NbSSe (P-3m1, #164)
functional: PBE+D3(BJ)
conventional cell volume (Z = 2): 119.3 Å³

Sb(SeO3)F (P21/m, #11)
functional: r²SCAN+D4
unit cell volume (Z = 2): 198.5 Å³

AgAlS2 (P3m1, #156)
functional: DFT (PBEsol)
volume of the conventional unit cell: 71.47 Å³
number of formula units Z: 1

LiMgPd2Al2 (Pmc21, #26)
functional: DFT (r2SCAN)
volume of the conventional unit cell (12 atoms): 181.4 Å³

Mg2CdHg4Se7 (R3m)
functional: PET-OMat-S+D3(BJ) (machine-learned potential)
conventional cell volume (hexagonal axes): 1189 Å³
number of atoms in the cell: 42

SrCaHgF6 (Imm2, #44)
functional: DFT (r2SCAN)
unit cell volume: 262.9 Å³
number of formula units Z: 2

CaCuO2 (P4/mmm, #123)
functional: DFT (PBEsol)
volume of the conventional unit cell (4 atoms): 46.10 Å³

VSe5 (Cmcm)
functional: r²SCAN+rVV10
unit cell volume (Z = 4): 572.6 Å³

Dy2Ru3Ge5 (P4/mnc, #128)
functional: DFT (r2SCAN)
cell volume (Z = 4): 687.2 Å³

LaCuAl4Ge2 (R-3m, #166)
functional: DFT (r2SCAN)
cell volume V (hexagonal axes, 24 atoms): 475.2 Å³

Nb3VCrN5 (R3m, #160)
functional: hybrid DFT (HSE06)
cell volume V (hexagonal axes, Z = 3): 301.8 Å³
volume per atom: 10.06 Å³

Sb3GaS4Te2 (Cm, #8)
functional: DFT (LDA)
remark: doubtful: this method may have relaxed the cell to another structure than the given one
unit cell volume (Z = 2): 486.8 Å³

Ca2STe (R-3m)
functional: DFT (r2SCAN)
volume of the unit cell (hexagonal axes): 331.6 Å³
number of formula units Z: 3
volume per atom: 27.63 Å³

SnSiO4 (C2221, #20)
functional: DFT (PBEsol)
cell volume: 389.8 Å³
number of formula units Z: 4
volume per atom: 16.24 Å³

CsYTe2 (Cmcm, #63)
functional: DFT (PBEsol)
cell volume V: 604.5 Å³
number of formula units Z: 4

MgCdCu3Sn (P63mc, #186)
functional: MS0
unit cell volume: 190.4 Å³
number of atoms in the cell: 12